crystal & symmetry & theory & result \\
\hline
GeSi$_{2}$Se$_{4}$S$_{2}$ & Fdd2 & PBE & cell volume V (Z = 8) 2247 Å³ \\
LiLuMg$_{2}$Cd$_{4}$Te$_{8}$ & P-3m1 & r2SCAN+rVV10 & cell volume V 521.6 Å³; number of atoms in the cell 16; volume per atom 32.60 Å³ \\
Ba$_{2}$YInSe$_{5}$ & Cmc2$_{1}$ & LAK & cell volume V 1142 Å³; number of formula units Z 4 \\
barite-type BaCrO$_{4}$ & - & PBE+U & cell volume V (Z = 4) 385.0 Å³; volume per atom 16.04 Å³ \\
MgSc$_{3}$O & Cmmm & MACE-MPA-0 (machine-learned potential) & cell volume V 370.4 Å³; number of formula units Z 4 \\
Rh$_{2}$Se$_{3}$ & Pbcn & r2SCAN+rVV10 & cell volume V 362.6 Å³; number of formula units Z 4 \\
K2Mn3I8 & C2/m & r2SCAN+U+rVV10 & cell volume V (Z = 2) 1012 Å³ \\
Ta4Pd & Fmmm & r2SCAN & cell volume V (20 atoms) 346.6 Å³; volume per atom 17.33 Å³ \\
Sc2Pt2Sn & P3m1 & r2SCAN & cell volume V 199.9 Å³; number of atoms in the cell 10 \\
TiAlAc₂O₆ & No. 65 & r2SCAN+U & cell volume V (20 atoms) 245.8 Å³ \\
NaMnCl3 & P6322 & r2SCAN+U & cell volume V (Z = 2) 218.9 Å³; volume per atom 21.89 Å³ \\
Li$_{2}$CdSiTe$_{4}$ & I-4 & r2SCAN & cell volume V 498.2 Å³; number of formula units Z 2 \\
Os$_{4}$Te$_{3}$Se$_{2}$S$_{3}$ & R3 & r2SCAN+rVV10 & cell volume V (hexagonal axes) 654.1 Å³; number of formula units Z 3 \\
HfZr5Si3 & Amm2 & PET-MAD-S 1.6 (machine-learned potential) & cell volume V (Z = 2) 354.8 Å³ \\
TeO$_{2}$ & Pmc2$_{1}$ & HSE06+D3(BJ) & cell volume V (Z = 8) 359.5 Å³ \\
AlNbO$_{4}$ & I4$_{1}$md & MACE-MPA-0 (machine-learned potential) & cell volume V (Z = 4) 257.2 Å³; volume per atom 10.72 Å³ \\
SbTeSe$_{4}$ & P2/m & vdW-DF-cx & cell volume V (Z = 1) 157.4 Å³ \\
TaV5Sn2 & P-4m2 & r2SCAN & cell volume V (Z = 1) 129.0 Å³ \\
BiF5 & C2/c & r2SCAN+D4 & cell volume V (Z = 4) 352.3 Å³ \\
CaCdPH & P6$_{3}$mc & r2SCAN & cell volume V (Z = 2) 152.7 Å³ \\
TaMo3Se6Te2 & Cm & r2SCAN+D3(BJ) & cell volume V (Z = 2) 530.1 Å³ \\
ordered Ta$_{0.5}$Nb$_{0.5}$P & P3m1 & MACE-MPA-0 (machine-learned potential) & cell volume V (12 atoms) 189.2 Å³ \\
SrPb$_{4}$Se$_{2}$S$_{3}$ & Immm & MACE-MPA-0 (machine-learned potential) & cell volume V (20 atoms) 573.9 Å³ \\
WNi8 & I4/mmm & PBEsol & cell volume V (Z = 2) 195.4 Å³ \\